{"compound": "TaAgAu", "space_group": "P4/nmm", "system": "(100) face, outermost layer TaAgAu, subsurface TaAgAu", "method": "r²SCAN", "surface formation energy [J m⁻²]": 1.71}
{"compound": "BeZn2SeTe2", "space_group": "P3m1", "system": "(11-20) face, film 4.1 angstroms in thickness", "method": "PET-OMAD-S (machine-learned potential)", "surface formation energy [J m⁻²]": 0.30}